When VTa2S6 (Cm, No. 8) is calculated with r2SCAN+rVV10, the E_exf per unit area is 21.6 meV/Å^2, the per-atom exfoliation energy is 68 meV/atom and the monolayer ionization potential is 6.42 eV.
When RhNdCl (R-3m, No. 166) is calculated with vdW-DF3-opt2, the E_exf per unit area is 14.9 meV/Å^2.
We ran r2SCAN+rVV10 on AgScP2Se6 (P-31c) and found that its E_exf per unit area is 16.7 meV/Å^2, its per-atom exfoliation energy is 60 meV/atom, its monolayer ionization potential is 5.94 eV and its 1L electron affinity is 4.03 eV.
We ran r2SCAN+rVV10 on In3Se4 (R-3m, No. 166) and found that its E_exf per unit area is 18.2 meV/Å^2.
When FeLaB (P4/nmm, No. 129) is calculated with r2SCAN+rVV10, the E_exf per unit area is 73.3 meV/Å^2.
When SnUTe4 (Imm2, No. 44) is calculated with r2SCAN+rVV10, the E_exf per unit area is 24.74 meV/Å^2.
When Sb2P4O13 (C2/c, No. 15) is calculated with r2SCAN+rVV10, the E_exf per unit area is 30.0 meV/Å^2, the per-atom exfoliation energy is 63 meV/atom and the rigid-layer exfoliation energy is 36.0 meV/Å^2.
When C5H3CuN5O2 (C2/c, No. 15) is calculated with r2SCAN+rVV10, the E_exf per unit area is 17.1 meV/Å^2, the per-atom exfoliation energy is 30 meV/atom, the monolayer ionization potential is 4.69 eV, the 1L electron affinity is 3.84 eV and the layer height h from lowest to highest nucleus is 6.98 Å.